crystal	symmetry	case	theory	remark	total magnetic moment per atom [μB/atom]	experiment
AsB₂P	No. 122	-	HSE06+D3	-	0.00	-
scandium lead carbide (Sc₃PbC)	No. 221	-	r²SCAN	-	0.00	-
silver manganese chloride (AgMnCl₃)	No. 148	-	r²SCAN+U	-	0.00	-
CsCu2CoBr8	P-1	-	r²SCAN+U+rVV10	-	0.01	-
Ir₂MgRuY₃Zn₂	No. 38	-	r²SCAN	-	0.00	-
MnFeCo3Ni3	P4mm	-	LDA	-	1.12	-
lanthanum tin silicide (LaSn₃Si₃)	No. 36	-	r²SCAN	-	0.00	-
VFe2Pt2	C2/m	-	GGA-PBEsol	doubtful	0.90	-
α-quartz O₂Si	-	-	r²SCAN+rVV10	-	0.00	-
strontium cadmium hafnium nitride (SrCdHf₂N₄)	No. 166	-	r²SCAN+rVV10	-	0.00	-
Cu₂FO₂	No. 139	-	r²SCAN	-	0.00	-
Ca₃AuSn₃ intermetallic	No. 44	-	r²SCAN	-	0.00	-
Br₅IK₂Mo	No. 107	-	LDA	-	0.22	-
Ag₅Cl₂F₅	No. 2	-	r²SCAN	-	0.00	-
ScTiZn₂ intermetallic	No. 123	-	r²SCAN	-	0.00	-
Pb2Ti3O8	C2/m	-	HSE	-	0.00	-
hcp Ni	-	[11̄00]–[112̄0] shear strain: +4.5%	r²SCAN+rVV10	-	0.68	unstrained Ni (Fm-3m): saturation moment per atom = 0.605 μB (absolute saturation)
Cu₂ZrAl intermetallic	No. 123	-	r²SCAN	the magnetic order is undecided	0.00	-
HfFe2Al10	Cmcm	-	r²SCAN	-	0.00	-
CuO₈P₂Sn	No. 11	-	r²SCAN+U	-	0.00	-
zirconium tungsten carbide (ZrWC₂)	No. 166	-	r²SCAN	-	0.00	-
Ga₂MnO₂S₂	No. 5	-	M05-2X	not the ground state	0.71	-
barium gold iodide (Ba₃AuI₅)	No. 62	-	r²SCAN+rVV10	-	0.00	-
Rb3Ag2CoF9	C2/m	-	r²SCAN+U	-	0.20	-